## Mg5O9Zn4 (space group P-3m1)
DFT-r2SCAN results
unit cell volume: 170.6 Å³
number of atoms in the cell: 18

## BiCaLi6Pb2 (space group Immm)
DFT-r2SCAN results
cell volume V: 480.8 Å³
number of formula units Z: 2

## Pb4SSeTe2 (space group Pmmm)
PET-OMat-S (machine-learned potential) results
unit-cell volume: 257.7 Å³
number of formula units Z: 1
volume per atom: 32.21 Å³

## Pb3SeTe2 (space group P-3m1)
AM05 results
unit cell volume (Z = 1): 195.0 Å³

## GeO4Zr (space group P-42_1m)
rigid-ion Morse (force field) results
unit-cell volume (12 atoms): 132.6 Å³

## orthorhombic CaO3Sn
DFT-HSE06 results
conventional cell volume (Z = 4): 246.6 Å³

## HfTiS4 (space group Cmmm)
DFT-PBEsol results
cell volume V: 246.0 Å³
number of atoms in the cell: 12

## Hf3TaNi2 (space group Fmm2)
DFT-r2SCAN results
unit cell volume: 408.2 Å³
number of formula units Z: 4

## Al3C5Zr3 (space group P6_3/mmc)
PET-OMAD-S (machine-learned potential) results
cell volume V: 264.3 Å³
number of atoms in the cell: 22

## Ga3InP4 (space group R3m)
DFT-PBEsol results
unit-cell volume (hexagonal axes): 512.7 Å³
number of formula units Z: 3

## SrLaAgSTe2 (space group Cmcm)
DFT-r2SCAN results
cell volume V: 716.8 Å³
number of atoms in the cell: 24

## MgBe7Si8P16 (space group P-4)
LAK results
volume of the conventional unit cell (Z = 1): 558.1 Å³